Calculated properties

Formula, Space group, Method, Remark, Result
hafnium trisulphide (HfS₃), P6₃/mmc, r2SCAN+rVV10, -, total magnetic moment 0.00 μB per formula unit
S8 Sn1 V2 W1, P2/m, r2SCAN+D3(BJ), another spin order may be lower, total magnetic moment 2.69 μB per formula unit
Ga3 Mn1, Fmmm, optB86b-vdW, another spin order may be lower, total magnetic moment 2.67 μB per formula unit
C2 Ti1 W1, P6₃/mmc, DFT (r2SCAN), -, magnetic moment 0.00 μB per formula unit
EuHgSn, P63mc, DFT (r2SCAN), -, magnetic moment 7.01 μB per formula unit
Hg1 La2 O2 Se2, P4₂/nmc, DFT (r2SCAN), -, total magnetic moment 0.00 μB/formula unit
Al1 B2 Fe2, Cmmm, hybrid DFT (HSE06), -, net magnetic moment 3.10 μB per formula unit
La3 N4 Zr1, I4₁/acd, DFT (r2SCAN), -, magnetic moment 0.00 μB/formula unit
Al1 Au1 Ni6, P4/mmm, DFT (PBE), another spin order may be lower, net moment per formula unit 1.84 μB
Mo2 Nb1 Re1 Ru1 Ti2, Pnma, DFT (r2SCAN), -, magnetic moment 0.00 μB/formula unit
Si4O7F2, P1, r2SCAN+rVV10, -, net moment 0.00 μB per formula unit
Cr1 N4 Ta1 V2, R3m, DFT (PBEsol), doubtful; another spin order may be lower, total spin moment per formula unit 0.90 μB